| Formula | Space group | System | Theory | Remark | E_f [eV atom⁻¹] |
|---|---|---|---|---|---|
| Pt2CoNiCu2Al4 | Cm | - | HSE06 | - | -0.45 |
| Ti2Co5AlB2 | P4/mbm | - | r²SCAN | - | -0.54 |
| PdCoBi2O6 | P2_1/c, no. 14 | - | r²SCAN+U | - | -1.12 |
| ZrSe5 | Cmcm, no. 63 | - | optB86b-vdW | - | -0.71 |
| C16H22N8O | C2 | - | r²SCAN+rVV10 | - | -0.13 |
| WGaInO6 | P-31c, no. 163 | - | r²SCAN | - | -2.08 |
| SrZnIn3 | I4mm | - | HSE06 | - | -0.37 |
| GaLaSr2O | P4/mmm, no. 123 | - | r²SCAN+rVV10 | - | -1.44 |
| Zn2SrO3 | Immm, no. 71 | - | RPA@r²SCAN | doubtful: it includes the strain energy of another functional's geometry | -2.14 |
| Na2Zn3(SeO3)4 | C2/c | - | LDA | - | -1.43 |
| MgW0.65Mo0.35O4 | P2/c, no. 13 | random solid solution | r²SCAN | - | -2.60 |
| C2H13NO12Se2U | P-1, no. 2 | - | r²SCAN+rVV10 | - | -1.01 |
| ScFe2C2 | Fddd | - | r²SCAN | - | -0.14 |
| CdBaO2 | Pnma, no. 62 | - | SCAN+rVV10 | - | -2.14 |
| Er2LaRb3Te6 | C2/m, no. 12 | - | r²SCAN+rVV10 | - | -1.66 |
| Bi2InCu3 | Cmcm, no. 63 | - | r²SCAN+rVV10 | - | 0.09 |
| SnZnLa2S5 | Cmc2_1, no. 36 | - | r²SCAN | - | -1.64 |
| A15 IrMo3 | - | - | r²SCAN | - | -0.10 |
| cubic perovskite HgCsF3 | - | - | r²SCAN | - | -2.20 |
| Ca3La6BC2Sn3 | C2/m, no. 12 | - | MS1 | doubtful: it includes the strain energy of another functional's geometry | -0.42 |
| LiAgSiS3 | P21/c | - | r²SCAN+rVV10 | - | -0.83 |
| YNi4GaAl2 | R-3m | - | MACE-MPA-0 (machine-learned potential) | - | -0.52 |
| Sn2Ge2SSe3 | R3m, no. 160 | - | revTPSS | doubtful: it relaxed to a cell whose proportions differ from the given one's by over 8% | -0.36 |
| Ti2Ba3S7 | Cmmm, no. 65 | - | r²SCAN+rVV10 | - | -1.99 |